Within r2SCAN meta-GGA, monoclinic GaSc<sub>6</sub>P<sub>2</sub>S<sub>3</sub> in C2/m, monoclinic is found to have an ε″ (interband, 3 eV) of 7.1 and an ε″ (interband, 5 eV) of 7.1.
Within r2SCAN meta-GGA, monoclinic CuZnS<sub>2</sub>O<sub>8</sub> in C2/m, monoclinic is found to have a m<sub>h</sub>* (∥ b) of 1.7 m_0, a hole mass 23° off the c-axis of 2.9 m_0 and a m*<sub>h</sub> (16° off [101]) of 4.4 m_0.
Within r²SCAN+rVV10, SiTe in Cmc21 is found to have an elastic modulus c<sub>11</sub> of 113 GPa, an elastic modulus c<sub>12</sub> of 20.9 GPa, an elastic modulus c<sub>13</sub> of 4.8 GPa, an elastic modulus c<sub>22</sub> of 27.2 GPa, an elastic modulus c<sub>23</sub> of 6.1 GPa and an elastic modulus c<sub>33</sub> of 101 GPa.
Within r2SCAN meta-GGA, tetragonal TaHf<sub>2</sub>Si<sub>2</sub> in P4/mbm, tetragonal is found to have a Hf 5d PDOS at E<sub>F</sub> (states/eV/Hf atom) of 0.38, a Ta 5d PDOS at E<sub>F</sub> (states/eV/Ta atom) of 0.56 and a Si 3p PDOS at E<sub>F</sub> (states/eV/Si atom) of 0.061.